VAg3S4 in P-43m, no. 215 was studied in r²SCAN and r²SCAN+rVV10 (remark: signs depend on the cell's orientation), where its electronic contribution to the Pockels coefficient r41 equals -0.30 pm/V. MgBeSi2P4 in I-4 was studied in r2SCAN meta-GGA (remark: signs depend on the cell's orientation), where its electronic contribution to the Pockels coefficient r63 equals 2.01 pm/V, its electronic contribution to the Pockels coefficient r41 equals 1.94 pm/V, its electronic contribution to the Pockels coefficient r13 equals -0.37 pm/V and its electronic contribution to the Pockels coefficient r51 equals -0.36 pm/V. Ca2Ga2SiO8H2 in I-42m, no. 121 was studied in r2SCAN meta-GGA (remark: signs depend on the cell's orientation), where its electronic contribution to the Pockels coefficient r63 equals 0.39 pm/V and its electronic contribution to the Pockels coefficient r41 equals 0.39 pm/V. CdZnTeSe in Cc was studied in r²SCAN and r²SCAN+rVV10 (remark: signs depend on the cell's orientation), where its electronic contribution to the Pockels coefficient r23 equals -3.32 pm/V, its electronic contribution to the Pockels coefficient r13 equals 3.32 pm/V, its electronic contribution to the Pockels coefficient r42 equals -3.35 pm/V, its electronic contribution to the Pockels coefficient r51 equals 3.34 pm/V, its electronic contribution to the Pockels coefficient r11 equals 0.39 pm/V and its electronic contribution to the Pockels coefficient r31 equals 0.21 pm/V. Within r2SCAN meta-GGA, ordered Cd0.5Zn0.5SiP2 in I-4, no. 82 (remark: signs depend on the cell's orientation) is found to have an electronic contribution to the Pockels coefficient r41 of -2.89 pm/V, an electronic contribution to the Pockels coefficient r63 of -2.88 pm/V, an electronic contribution to the Pockels coefficient r51 of 0.07 pm/V and an electronic contribution to the Pockels coefficient r13 of 0.07 pm/V. Ag2SrSiSe3S in P1, no. 1 was studied in r²SCAN and r²SCAN+rVV10 (remark: signs depend on the cell's orientation), where its electronic contribution to the Pockels coefficient r11 equals -0.67 pm/V, its electronic contribution to the Pockels coefficient r43 equals 0.17 pm/V, its electronic contribution to the Pockels coefficient r22 equals -0.54 pm/V, its electronic contribution to the Pockels coefficient r32 equals 0.17 pm/V, its electronic contribution to the Pockels coefficient r53 equals 0.10 pm/V and its electronic contribution to the Pockels coefficient r21 equals -0.05 pm/V. Within r2SCAN meta-GGA, Cu2SrGeSe4 in Ama2, no. 40 (remark: signs depend on the cell's orientation) is found to have an electronic contribution to the Pockels coefficient r33 of -3.01 pm/V, an electronic contribution to the Pockels coefficient r51 of 0.85 pm/V, an electronic contribution to the Pockels coefficient r13 of 0.89 pm/V, an electronic contribution to the Pockels coefficient r42 of -1.26 pm/V and an electronic contribution to the Pockels coefficient r23 of -1.56 pm/V. Within r2SCAN meta-GGA, tungsten dinitride in P6_422, no. 181 (remark: signs depend on the cell's orientation) is found to have an electronic contribution to the Pockels coefficient r41 of 0.00 pm/V.